Calculated properties

Formula	Space group	Method	Remark	Result
tetragonal PbSi	I-4m2, tetragonal	rSCAN	-	unit cell volume (4 atoms) 96.75 Å³
tetragonal BaCd2AgGe	I4mm, tetragonal	r²SCAN	-	unit cell volume (Z = 2) 254.0 Å³
orthorhombic BeHg2SeTe2	Imm2, orthorhombic	r²SCAN	-	unit cell volume (12 atoms) 342.1 Å³; volume per atom 28.51 Å³
monoclinic CeTi2O6	C2/c, monoclinic	r2SCAN+rVV10	-	unit cell volume (Z = 4) 418.7 Å³
trigonal MgCd3Cu2O6	P3m1, trigonal	WC	-	unit cell volume 160.7 Å³; number of formula units Z 1
trigonal Mo2Se3S	P3m1, trigonal	r2SCAN+rVV10	-	unit cell volume 119.8 Å³; number of formula units Z 1
HfSiO4	F-43m	PBE	doubtful	unit cell volume 564.3 Å³; number of formula units Z 4
monoclinic FeCoPtNi	Cm, monoclinic	PET-OMat-S (machine-learned potential)	-	unit cell volume 199.3 Å³; number of formula units Z 4